HSE06 with spin–orbit coupling run on Ga0.8125In0.1875Sb/AlSb heterojunction grown on In0.25Al0.75Sb(001) finished: E_c(AlSb) - E_c(Ga0.8125In0.1875Sb) = 0.674 eV, E_v(Ga0.8125In0.1875Sb) - E_v(AlSb) = 0.465 eV, calculated energy gap of Ga0.8125In0.1875Sb = 0.232 eV, calculated energy gap of AlSb = 1.37 eV
PBEsol run on Zr5NbC5 [C2/m, monoclinic], Hf dopant on a Zr site (Hf_Zr) (site 1 of 3), 1 in 15 (remark: doubtful: it relaxed to a cell whose proportions differ from the given one's by over 8%) finished: electronic DOS in a window of about ±0.4 eV centered on the Fermi energy = 0.329 states/eV per atom
r²SCAN run on Cu3TaTeSe2S [Cm, monoclinic] finished: u_rms(Te) along a at 298 K = 0.097 Å, r.m.s. amplitude of vibration of tellurium parallel to the b axis at 298 K = 0.105 Å, u_rms,∥c(Te, 298 K) = 0.100 Å, u_rms(Se) along a at 298 K = 0.106 Å, r.m.s. amplitude of vibration of selenium parallel to the b axis at 298 K = 0.095 Å, u_rms,∥c(Se, 298 K) = 0.099 Å
r²SCAN run on Zr4C3N [R-3m, rhombohedral] finished: r2SCAN electron-phonon resistivity at 300 K in the lowest-resistivity direction, including any SOC correction = 11.76 μΩ·cm
r²SCAN run on Si-I, Sb on a lattice site complexed with N on a lattice site (Sb_Si–N_Si) finished: binding energy E_b (positive = bound) for N_Si⁻¹ + Sb_Si⁺¹ ⇌ (N_Si–Sb_Si)⁰ = 1.42 eV
r²SCAN run on VAu5 [Cmmm] finished: volume per atom = 17 Å³ per atom
PBEsol+DMFT run on ZrMoSi2 [Pmm2] finished: largest long-lived d-shell local moment in the paramagnetic state = 0.035 μB, largest instantaneous d-shell moment m_inst = 1.738 μB
r²SCAN run on TiNiPdPt [I-4m2] finished: E_form = -0.6 eV atom⁻¹